First-principles data

## HfVF6 [Fm-3m]
r²SCAN+U results
Hf–F nearest-neighbor distance: 2.00 Å
V–F nearest-neighbor distance: 2.07 Å

## Mg3Pt3Al [Cmmm]
DFT (r2SCAN) results
Pt–Al nearest-neighbor distance: 2.55 Å
Mg–Pt nearest-neighbor distance: 2.67 Å